Calculated properties

triclinic C$_{10}$H$_{28}$N$_{32}$O$_{8}$ (space group P$\bar{1}$, No. 2) | r2SCAN+rVV10 shifted to the HSE06 gap | refractive index at long wavelengths 1.78 | electronic permittivity 3.17 | refractive index at 589 nm 1.83 | birefringence at long wavelengths 0.452 | birefringence at 589 nm 0.514 | Abbe number 20
Hf6Co5Ni (space group Immm) | r²SCAN | resistivity times mean free path along worst axis 20.2 ×10⁻¹⁶ Ω m² | spin polarisation of current 54 %
tetragonal Al$_{3}$Ni$_{4}$Nb$_{2}$Ge$_{3}$ (space group I4/mmm, No. 139), pressure: 20 GPa | r2SCAN+rVV10 | volume 12.1 Å³/atom
orthorhombic NiCu$_{2}$SiS$_{4}$ (space group Fmm2, No. 42) | r²SCAN | largest spin moment within a sphere 1.28 μB